First-principles data

Compound  Space group  System  Functional  Remark  Result
BiSc3(BO3)4  R32  valence-band holes  r²SCAN with spin–orbit coupling  -  highest power factor over relaxation time (300 K) 9.8 ×10¹⁰ W/(m K² s); highest power factor over relaxation time (600 K) 14 ×10¹⁰ W/(m K² s); highest power factor over relaxation time (900 K) 14 ×10¹⁰ W/(m K² s)
Ba4ZrTi3O12  R-3m  electrons as charge carriers  r²SCAN with spin–orbit coupling  -  highest power factor over relaxation time (900 K) 27 ×10¹⁰ W/(m K² s)
SiPN3  P21  electrons as charge carriers  HSE06 with spin–orbit coupling  -  highest power factor over relaxation time (300 K) 17 ×10¹⁰ W/(m K² s); highest power factor over relaxation time (600 K) 60 ×10¹⁰ W/(m K² s); highest power factor over relaxation time (900 K) 100 ×10¹⁰ W/(m K² s)
ordered Cd0.8Zn0.2Se  R3m  electrons as charge carriers  r²SCAN with spin–orbit coupling  -  highest power factor over relaxation time (300 K) 1.2 ×10¹⁰ W/(m K² s); highest power factor over relaxation time (600 K) 3.4 ×10¹⁰ W/(m K² s); highest power factor over relaxation time (900 K) 6.1 ×10¹⁰ W/(m K² s)
kesterite Ag2ZnGeS4  -  electrons as charge carriers  HSE06 with spin–orbit coupling  -  highest power factor over relaxation time (300 K) 1.8 ×10¹⁰ W/(m K² s); highest power factor over relaxation time (600 K) 4.9 ×10¹⁰ W/(m K² s); highest power factor over relaxation time (900 K) 8.7 ×10¹⁰ W/(m K² s)
Ba3CaSn2O6  P-3m1  electrons as charge carriers  HSE06 with spin–orbit coupling  -  highest power factor over relaxation time (with a coefficient of at least 100 microvolt per K, 300 K) 9.1 ×10¹⁰ W/(m K² s)
K3VO(CO3)(O2)2  Cm  valence-band holes  r²SCAN with spin–orbit coupling  The holes are so heavy that they may hop rather than move in bands, which the calculation assumes  highest power factor over relaxation time (300 K) 2.6 ×10¹⁰ W/(m K² s); highest power factor over relaxation time (600 K) 1.6 ×10¹⁰ W/(m K² s); highest power factor over relaxation time (900 K) 1.4 ×10¹⁰ W/(m K² s)
Ba2Cu2TeSF2  P4mm  holes  r²SCAN with spin–orbit coupling  -  highest power factor over relaxation time (300 K) 7.0 ×10¹⁰ W/(m K² s); highest power factor over relaxation time (600 K) 20 ×10¹⁰ W/(m K² s); highest power factor over relaxation time (900 K) 33 ×10¹⁰ W/(m K² s)
SrSn2F6  C2/c  holes  HSE06 with spin–orbit coupling  -  highest power factor over relaxation time (300 K) 14 ×10¹⁰ W/(m K² s); highest power factor over relaxation time (600 K) 19 ×10¹⁰ W/(m K² s); highest power factor over relaxation time (900 K) 20 ×10¹⁰ W/(m K² s)
GaAlSb2  P-4m2  electrons  r²SCAN with spin–orbit coupling  The undoped crystal's own electrons and holes change the coefficient by 10 μV/K or more up to 10¹⁸ per cm³ at 900 K, and the second set's often at heavier doping and lower temperature too. Those values hang on the gap, and on giving electrons and holes the same relaxation time. r2SCAN usually makes a gap too narrow. HSE06 gives these bands a gap of 0.86 eV  highest power factor over relaxation time (300 K) 7.5 ×10¹⁰ W/(m K² s); highest power factor over relaxation time (600 K) 29 ×10¹⁰ W/(m K² s); highest power factor over relaxation time (900 K) 62 ×10¹⁰ W/(m K² s)
Sr2CdAs2  Cmc21  holes  r²SCAN with spin–orbit coupling  The undoped crystal's own electrons and holes change the coefficient by 10 μV/K or more up to 10¹⁸ per cm³ at 900 K, and the second set's often at heavier doping and lower temperature too. Those values hang on the gap, and on giving electrons and holes the same relaxation time. r2SCAN usually makes a gap too narrow. HSE06 gives these bands a gap of 1.19 eV  highest power factor over relaxation time (300 K) 4.6 ×10¹⁰ W/(m K² s); highest power factor over relaxation time (600 K) 15 ×10¹⁰ W/(m K² s); highest power factor over relaxation time (900 K) 27 ×10¹⁰ W/(m K² s)
Hf(CN2)2  Pbcn  electrons  r²SCAN with spin–orbit coupling  -  highest power factor over relaxation time (with a coefficient of at least 100 microvolt per K, 300 K) 8.4 ×10¹⁰ W/(m K² s)
BiSnBS4  P21  holes  r²SCAN with spin–orbit coupling  -  highest power factor over relaxation time (300 K) 7.0 ×10¹⁰ W/(m K² s); highest power factor over relaxation time (600 K) 14 ×10¹⁰ W/(m K² s); highest power factor over relaxation time (900 K) 21 ×10¹⁰ W/(m K² s)
TlBSe3  Cc  electrons as charge carriers  HSE06 with spin–orbit coupling  -  highest power factor over relaxation time (with a coefficient of at least 100 microvolt per K, 300 K) 5.3 ×10¹⁰ W/(m K² s)
Sn5SeS4  C2/m  holes  HSE06 with spin–orbit coupling  -  highest power factor over relaxation time (300 K) 13 ×10¹⁰ W/(m K² s); highest power factor over relaxation time (600 K) 32 ×10¹⁰ W/(m K² s); highest power factor over relaxation time (900 K) 63 ×10¹⁰ W/(m K² s)
Mg2GaPN4  Pmn21  electrons  HSE06 with spin–orbit coupling  -  highest power factor over relaxation time (300 K) 2.5 ×10¹⁰ W/(m K² s); highest power factor over relaxation time (600 K) 6.8 ×10¹⁰ W/(m K² s); highest power factor over relaxation time (900 K) 12 ×10¹⁰ W/(m K² s)
zircon-type scandium orthophosphate  -  valence-band holes  HSE06 with spin–orbit coupling  -  highest power factor over relaxation time (300 K) 9.3 ×10¹⁰ W/(m K² s); highest power factor over relaxation time (600 K) 34 ×10¹⁰ W/(m K² s); highest power factor over relaxation time (900 K) 55 ×10¹⁰ W/(m K² s)
Ag3NbSe2S2  Cmm2  valence-band holes  HSE06 with spin–orbit coupling  -  highest power factor over relaxation time (with a coefficient of at least 100 microvolt per K, 300 K) 13 ×10¹⁰ W/(m K² s)
ZnSnSbAs  R3m  valence-band holes  HSE06 with spin–orbit coupling  -  highest power factor over relaxation time (300 K) 4.4 ×10¹⁰ W/(m K² s); highest power factor over relaxation time (600 K) 16 ×10¹⁰ W/(m K² s); highest power factor over relaxation time (900 K) 31 ×10¹⁰ W/(m K² s)
MgBe2As2  P-3m1  electrons as charge carriers  r²SCAN with spin–orbit coupling  The undoped crystal's own electrons and holes change the coefficient by 10 μV/K or more up to 10¹⁸ per cm³ at 900 K, and the second set's often at heavier doping and lower temperature too. Those values hang on the gap, and on giving electrons and holes the same relaxation time. r2SCAN usually makes a gap too narrow. HSE06 gives these bands a gap of 0.84 eV  highest power factor over relaxation time (300 K) 4.8 ×10¹⁰ W/(m K² s); highest power factor over relaxation time (600 K) 14 ×10¹⁰ W/(m K² s); highest power factor over relaxation time (900 K) 37 ×10¹⁰ W/(m K² s)
BaIn2Te4  Cccm  electrons as charge carriers  r²SCAN with spin–orbit coupling  -  highest power factor over relaxation time (300 K) 4.4 ×10¹⁰ W/(m K² s); highest power factor over relaxation time (600 K) 13 ×10¹⁰ W/(m K² s); highest power factor over relaxation time (900 K) 23 ×10¹⁰ W/(m K² s)
NaSnP  P63mc  holes  r²SCAN with spin–orbit coupling  The undoped crystal's own electrons and holes change the coefficient by 10 μV/K or more up to 10¹⁹ per cm³ at 900 K, and the second set's often at heavier doping and lower temperature too. Those values hang on the gap, and on giving electrons and holes the same relaxation time. r2SCAN usually makes a gap too narrow. HSE06 gives these bands a gap of 1.04 eV  highest power factor over relaxation time (300 K) 17 ×10¹⁰ W/(m K² s); highest power factor over relaxation time (600 K) 33 ×10¹⁰ W/(m K² s); highest power factor over relaxation time (900 K) 50 ×10¹⁰ W/(m K² s)
CaAl2Si2  P-3m1  electrons as charge carriers  HSE06 with spin–orbit coupling  -  highest power factor over relaxation time (with a coefficient of at least 100 microvolt per K, 900 K) 53 ×10¹⁰ W/(m K² s)
ordered HfSe0.5S1.5  P-3m1  electrons as charge carriers  r²SCAN with spin–orbit coupling  The undoped crystal's own electrons and holes change the coefficient by 10 μV/K or more up to 10¹⁸ per cm³ at 900 K, and the second set's often at heavier doping and lower temperature too. Those values hang on the gap, and on giving electrons and holes the same relaxation time. r2SCAN usually makes a gap too narrow. HSE06 gives these bands a gap of 1.44 eV  highest power factor over relaxation time (with a coefficient of at least 100 microvolt per K, 300 K) 3.7 ×10¹⁰ W/(m K² s)
AgAlP2Se6  C2  valence-band holes  HSE06 with spin–orbit coupling  -  highest power factor over relaxation time (with a coefficient of at least 100 microvolt per K, 300 K) 5.2 ×10¹⁰ W/(m K² s)
olivine lithium magnesium phosphate  -  valence-band holes  HSE06 with spin–orbit coupling  -  highest power factor over relaxation time (300 K) 7.6 ×10¹⁰ W/(m K² s); highest power factor over relaxation time (600 K) 18 ×10¹⁰ W/(m K² s); highest power factor over relaxation time (900 K) 23 ×10¹⁰ W/(m K² s)
In2SnTe  I-42d  valence-band holes  r²SCAN with spin–orbit coupling  The undoped crystal's own electrons and holes change the coefficient by 10 μV/K or more up to 10¹⁹ per cm³ at 300 K, up to 10¹⁹ at 600 K and up to 10²⁰ at 900 K, and the second set's often at heavier doping and lower temperature too. Those values, of which some even have their sign reversed, hang on the gap, and on giving electrons and holes the same relaxation time. r2SCAN usually makes a gap too narrow. HSE06 gives these bands a gap of 0.19 eV  highest power factor over relaxation time (300 K) 5.6 ×10¹⁰ W/(m K² s); highest power factor over relaxation time (600 K) 19 ×10¹⁰ W/(m K² s); highest power factor over relaxation time (900 K) 34 ×10¹⁰ W/(m K² s)